First-principles data

Compound  Symmetry  Case  Theory  Remark  ΔE‡(N2* dissociation, RPBE) [eV]
ZnMg4Ca  P-6m2  (10-10) facet  RPBE  on the CaMg side of (10−10), next to Ca and Mg  0.37